- Tl3LaY2S6 [C2/m, no. 12]: r²SCAN+rVV10 shortest Y–S bond length 2.75 angstrom, shortest La–S bond length 2.87 angstrom, shortest Tl–S bond length 3.17 angstrom
- YMgCrS4 [Imma, no. 74]: r²SCAN cell volume per atom 21.7 Å3/atom
- LaAsTe [P4/nmm]: r²SCAN+rVV10 CIELAB lightness L* 57, a* (CIELAB colour) 19, b* -3, CIELAB chroma C* 19
- CsAgDyCl5 [C2/c]: r²SCAN+rVV10 (remark: 4f levels left out) energy above the ground-state hull 61 meV atom⁻¹, density 3.88 g/cm3